Calculated properties

r2SCAN+U run on copper manganese chromium oxide CuMnCrO4 (space group No. 74) finished: magnetic moment per formula unit = 6.00 μB
LDA run on TiBrCl (space group F-43m) (remark: another spin order may be lower) finished: magnetic moment per formula unit = 2.00 μB
r2SCAN+rVV10 run on Cs4Bi2O5 (space group P21/m) finished: total magnetic moment per formula unit = 0.00 μB
r²SCAN run on tungsten iron silicide WFeSi (space group No. 62) finished: net moment = 0.00 μB/formula unit